Simulation summary

Compound & Space group & Theory & Result \\
\hline
Fr2LiGa3F12 & R-3m & DFT-r2SCAN & hull distance 0.0 meV atom⁻¹; crystal density 5.47 g/cm³; E_form (SOC) -3.029 eV atom⁻¹ \\
Na2Cd2OsO6 & C2/m & DFT-r2SCAN & m_e* along b 0.43 mₑ; effective electron mass at 3° to the a direction 0.63 mₑ; effective mass of electrons at an angle of 3° to the normal of the ab plane 8.5 mₑ \\